DFT results

Li2AgRhF8 (Cmmm) by r²SCAN -> MFA critical temperature Tc 76 K, paramagnetic Curie–Weiss temperature -7.1 K
(NH₄)₂Mn(SO₄)F₃ (P2₁/c) by r2SCAN+U+rVV10 -> MFA critical temperature Tc 32 K, paramagnetic Curie–Weiss temperature -32 K, magnon bandwidth W 4.1 meV, maximum magnon velocity 2.3 km s⁻¹
Zr6CoAl2 (P-62m) by r²SCAN -> MFA critical temperature Tc 23 K, paramagnetic Curie–Weiss temperature 23 K
LaNi2Pt (R-3m) by r²SCAN -> MFA critical temperature Tc 77 K, paramagnetic Curie–Weiss temperature 77 K, magnon bandwidth W 250 meV
Bi₂ZnRhO₆ (R3) by r²SCAN -> MFA critical temperature Tc 225 K, paramagnetic Curie–Weiss temperature 225 K, magnon bandwidth W 179 meV
IrO₂ (Pa3̄) by r²SCAN -> MFA critical temperature Tc 183 K, paramagnetic Curie–Weiss temperature 183 K, magnon bandwidth W 277 meV
Ti₄SnSe₈ (R3̄m) by r²SCAN -> MFA critical temperature Tc 272 K, paramagnetic Curie–Weiss temperature 272 K, magnon bandwidth W 446 meV